orthorhombic Sc3Hf2TaIr6 (Cmmm) was studied in optB88-vdW, where its unit-cell volume equals 407.5 Å³ and its number of formula units Z equals 2.